Formula	Space group	Functional	Result
tetragonal strontium cobalt platinum nitride Sr2CoPtN	P4/mmm, no. 123	r2SCAN with spin–orbit coupling	Co orbital magnetic moment (spin quantization axis along c) 0.039 Bohr magnetons; Co orbital moment for magnetization along the b axis 0.064 Bohr magnetons
trigonal Y3Cu2Zn intermetallic	P-3m1, no. 164	r²SCAN	Y 4d partial density of states at the Fermi level per eV per Y atom 0.78; Cu 3d partial density of states at the Fermi level per eV per Cu atom 0.098; Zn 3d partial density of states at the Fermi level per eV per Zn atom 0.011